With HSE06, we obtain for Mg2HgGe (space group Fm-3m) a volume of the unit cell of 322.4 Å³, a number of atoms in the cell of 16 and a volume per atom of 20.15 Å³.

Calculations on CuAgZnTiS4 (space group I-4) with PET-OMAD-S (machine-learned potential) yield a unit cell volume of 313.9 Å³ and a number of atoms in the cell of 16.

With HSE06, we obtain for TiCu3 intermetallic (space group Pm-3m) (remark: doubtful) a unit cell volume (Z = 1) of 54.33 Å³ and a volume per atom of 13.58 Å³.

Calculations on Sn5CuO6 (tin copper oxide) (space group Pm) with r²SCAN+D3(BJ) yield a unit cell volume (Z = 1) of 204.1 Å³.

With r²SCAN+rVV10, we obtain for GeTe (germanium monotelluride) (space group R-3m) a conventional cell volume (hexagonal axes, 12 atoms) of 341.8 Å³.

Calculations on cubic trisodium antimonide with PBEsol yield a unit cell volume of 415.2 Å³ and a number of formula units Z of 4.

Calculations on LaScGa2 intermetallic (space group Fm-3m) with PBEsol yield a unit-cell volume of 351.4 Å³, a number of atoms in the cell of 16 and a volume per atom of 21.96 Å³.

Calculations on Hf3TiSe8 (space group R-3m) with rev-vdW-DF2 yield a unit cell volume (hexagonal axes, 36 atoms) of 892.4 Å³.

With r2SCAN, we obtain for NbMo4 intermetallic (space group R-3m) a cell volume V (hexagonal axes) of 240.6 Å³ and a number of atoms in the cell of 15.

With r²SCAN+U, we obtain for BaCrO3(TeO3) (space group P21) a unit cell volume of 308.5 Å³ and a number of atoms in the cell of 18.

Calculations on KCuVBr5 (potassium copper vanadium bromide) (space group C2/c) with r²SCAN+U+rVV10 yield a volume of the conventional unit cell (32 atoms) of 886.4 Å³.

With SevenNet-0 (machine-learned potential), we obtain for MgBi2TiO6 (magnesium bismuth titanium oxide) (space group R-3) a volume of the unit cell (hexagonal axes, Z = 3) of 384.1 Å³ and a volume per atom of 12.80 Å³.

With BEEF-vdW, we obtain for GeMo3C3Sn (space group Amm2) a cell volume of 258.7 Å³ and a number of atoms in the cell of 16.

With PBE+D3, we obtain for rock-salt rubidium iodide (space group Fm-3m) a unit cell volume of 392.6 Å³, a number of formula units Z of 4 and a volume per atom of 49.07 Å³.

Calculations on Rb3YBr6 (space group R-3) with PET-MAD-S 1.6 (machine-learned potential) yield a volume of the unit cell (hexagonal axes) of 1247 Å³ and a number of formula units Z of 3.

With PBEsol, we obtain for Mg2CdZn5O8 (space group Cm) a unit-cell volume of 395.4 Å³, a number of formula units Z of 2 and a volume per atom of 12.35 Å³.

Calculations on Na2(SH)Br (space group P21/m) with r2SCAN yield a unit cell volume (10 atoms) of 207.7 Å³.

With revPBE+D3, we obtain for PdCrO2 (palladium chromium oxide) (space group R-3m) a unit-cell volume (hexagonal axes, Z = 3) of 132.1 Å³ and a volume per atom of 11.01 Å³.

With MACE-MPA-0 (machine-learned potential), we obtain for HfNiGe (hafnium nickel germanide) (space group P4/nmm) a conventional cell volume of 94.75 Å³ and a number of atoms in the cell of 6.

With HSE06, we obtain for TlAg16Ga7B8Se32 (space group I-4) a volume of the conventional unit cell of 2857 Å³ and a number of formula units Z of 2.

With r2SCAN, we obtain for Sc2BiAs (scandium bismuth arsenide) (space group R-3m) a unit cell volume (hexagonal axes) of 284.1 Å³ and a number of atoms in the cell of 12.

Calculations on Tm5ZrMnCo9Si2 (space group P63mc) with r2SCAN yield a unit-cell volume (36 atoms) of 546.1 Å³.

With LAK, we obtain for PbTi2SnO6 (lead titanium tin oxide) (space group P4mm) a unit cell volume of 140.1 Å³ and a number of atoms in the cell of 10.

With PET-OMat-S (machine-learned potential), we obtain for Nb2TaMo3W3 intermetallic (space group Cm) a unit-cell volume of 299.5 Å³ and a number of formula units Z of 2.